DFT results

optB88-vdW gives B₂BiKO₆ [R3̄, rhombohedral] a bulk modulus K of 55 GPa.
r²SCAN predicts that CaAu3Ge [P4/nmm] has a bulk modulus K of 86 GPa.
r²SCAN gives Ba₂IrO₄ (barium iridium oxide) [I4/mmm, tetragonal] a bulk modulus K of 125 GPa.
GGA-PBEsol predicts that Ag₂LiNbS₂Se₂ [P2, monoclinic] has a bulk modulus K of 20 GPa.
r2SCAN+U gives FeAlRh₂O₆ (iron aluminum rhodium oxide) [R3, rhombohedral] a bulk modulus K of 235 GPa.
WC gives Li3Cu [Fm-3m] a bulk modulus K of 28 GPa.
r²SCAN gives CuNiS₂ (copper nickel sulfide) [Cmc2₁, orthorhombic] a bulk modulus K of 88 GPa.
r2SCAN+rVV10 gives Ba₅Bi₂O₂ (barium bismuth oxide) [C2/m, monoclinic] a bulk modulus K of 30 GPa.
r²SCAN predicts that Gd16Si7O36(AsO4) [P1] has a bulk modulus K of 140 GPa.
PET-OMat-S (machine-learned potential) predicts that GeHfSiZr [P2₁/m, monoclinic] has a bulk modulus K of 130 GPa.
r²SCAN predicts that the Hf-Ti-Ga compound Hf₂TiGa₂ [P4/mbm, tetragonal] has a bulk modulus K of 128 GPa.
r²SCAN predicts that breyite (CaO₃Si) [P1̄, triclinic] has a bulk modulus K of 83 GPa. When CaO3Si (perovskite, Pm-3m) is measured, the bulk modulus is 232 GPa (X-ray diffraction compression).
r²SCAN gives BiGaGe₇O₁₈ [P1̄, triclinic] a bulk modulus K of 227 GPa.
SevenNet-l3i5 (machine-learned potential) gives Mn₂BiS (manganese bismuth sulfide) [R3̄m, rhombohedral] a bulk modulus K of 79 GPa.
EAM (force field) gives the Ta-Pd compound Ta₂Pd [I4/mcm, tetragonal] a bulk modulus K of 224 GPa.
r²SCAN predicts that Au4InSb3 [Cmmm] has a bulk modulus K of 88 GPa.